Calculations on holes in CaZnGe in P63/mmc with r2SCAN + SOC (remark: The undoped crystal's own electrons and holes change the coefficient by 10 μV/K or more up to 10²⁰ per cm³ at 300 K, up to 10²⁰ at 600 K and up to 10²⁰ at 900 K, and the second set's often at heavier doping and lower temperature too. Those values, of which some even have their sign reversed, hang on the overlap, and on giving electrons and holes the same relaxation time. r2SCAN can close a real gap. HSE06 gives these bands no gap) yield a highest power factor normalised by the relaxation time at room temperature of 2.1 ×10¹⁰ W/(m K² s), a highest power factor normalised by the relaxation time at 600 K of 6.0 ×10¹⁰ W/(m K² s) and a highest power factor normalised by the relaxation time at 900 K of 13 ×10¹⁰ W/(m K² s).
Calculations on MgBeGe2P3Sb in P1 with GGA-PBEsol (remark: doubtful) yield a static dielectric constant ε0 of 15.1.
With HSE, we obtain for the beryllium–lithium complex (Be_{Ga}–Li_{Ga}) in GaN (remark: the host may rearrange around Be_Ga–Li_Ga(+1); the host may rearrange around Be_Ga–Li_Ga(0)) a donor level (+1/0) above Ev of 0.19 eV and a donor ionization energy (+1/0) of 3.01 eV.
Calculations on K4PuO5 in P-1 with HSE yield a calculated direct band gap of 2.37 eV.
With r²SCAN, we obtain for CuAlCr4S8 in F-43m (at 300 K) a lattice component of thermal conductivity (κl) of 14 W/(m K), an isotopically pure κph of 15 W/(m K), a lattice thermal conductivity at a grain size of 100 nm of 5.6 W/(m K), a phonon thermal diffusivity Dph of 7.0 mm²/s, a ρc_v of 2.06 MJ/(m³ K) and a Cv-weighted anharmonic phonon linewidth as % of frequency of 0.70.
With GGA-PBEsol, we obtain for Zn3HgS3Se in Amm2 a polycrystalline shear wave velocity of 2.188 km/s and a Debye temperature from elastic constants of 262.9 K.
With r2SCAN+U+rVV10, we obtain for KFe2PdCl8 in C2/m a hole effective mass along the b axis of 1.3 m0.
Calculations on Hf2FeRh in Fm-3m with r²SCAN yield a wavelength of the reflectance dip of 410 nm and a reflectance at the local minimum of the reflection spectrum of 40 %.
With r²SCAN, we obtain for the YbZnIn (0001) surface in P63/mmc (terminated by a half-occupied layer of Yb over ZnIn) a half the trace of the surface stress tensor (tensile positive) of 0.0 N/m.
Calculations on ordered Mg0.75Zn0.25O in Cmmm (600 K) with r²SCAN yield an upper cut-off frequency enclosing 50% of the integrated spectral thermal conductivity κ(ω) for 100 nm grains of 237 cm^-1 and an upper cut-off frequency enclosing 90% of the integrated spectral thermal conductivity κ(ω) for 100 nm grains of 426 cm^-1.
With HSE, we obtain for S on C's site next to S on C's site in C in Fd-3m (remark: S_C–S_C(+3) may not be converged) a triple donor level (+3/+2) above Ev of 0.19 eV and a triple donor level (+3/+2) below Ec of 5.11 eV.
Calculations on Ti12In3Sb in Pmmm with r²SCAN yield a Fermi-level DOS including spin-orbit effects of 0.96 per eV per atom.
Calculations on Al4PAs3 in R3m (+2% biaxial strain in the (0001) plane, other dimensions held) with r²SCAN yield a calculated lowest direct bandgap of 2.281 eV.
With r²SCAN, we obtain for Zr4Co3In16 in P4/mmm a volume per atom of 21.0 A^3/atom.
Calculations on BaCaMg4Sb4 in Cmme (SL with (m, n) = (2, 2)) with r²SCAN yield an average electron effective mass of 0.34 m0.
With r²SCAN, we obtain for the neutral silver vacancy in Ag6SiO4(SO4) in I41/amd (Wyckoff position 8e at (0, 0.25, 0.11), Ag-rich limit) a formation enthalpy of 0.57 eV.